DFT (r2SCAN) gives AgCu2VSe4 (P-42m) an electron eff. mass (ab plane) of 2.2 m_0 and an electron effective mass m_e* along the c direction of 7.9 m_0.